Computed values

formula, space group, method, remark, result
MgPtIn intermetallic, "F-43m, No. 216", HSE06, -, unit-cell volume 254.0 Å³; number of formula units Z 4
barium yttrium oxide BaY2O2, "I4/mmm, No. 139", r2SCAN+rVV10, -, cell volume V 287.5 Å³; number of atoms in the cell 10
barium cobalt silicide BaCo2Si, "P63/mmc, No. 194", r²SCAN, doubtful, conventional cell volume 166.8 Å³; number of formula units Z 2
ScTa2, Fd-3m, PBEsol, -, volume of the conventional unit cell (Z = 8) 479.4 Å³
Ti4IrIn intermetallic, "C2/m, No. 12", r²SCAN, -, cell volume 201.2 Å³; number of formula units Z 2; volume per atom 16.77 Å³
Sr2Ni3 intermetallic, "R-3m, No. 166", r²SCAN, -, unit cell volume (hexagonal axes) 375.9 Å³; number of atoms in the cell 15
potassium silver cerium bromide K2AgCeBr6, "Fm-3m, No. 225", r²SCAN, -, volume of the conventional unit cell (40 atoms) 1472 Å³
Hf3Zr2TaN6, P3m1, PBEsol, -, volume of the conventional unit cell (Z = 1) 136.2 Å³; volume per atom 11.35 Å³